crystal  symmetry  functional  principal EFG component V_zz at the Tl site [×10²¹ V/m²]  EFG asymmetry (Tl)  principal EFG component V_zz at the O site [×10²¹ V/m²]  EFG asymmetry (O)  magnitude of C_Q(O) [MHz]  highest zero-field quadrupole resonance frequency of the O nuclei [MHz]
TlSbO3  No. 163  r²SCAN+rVV10  -11.4  0.00  -8.93  0.77  5.53  1.52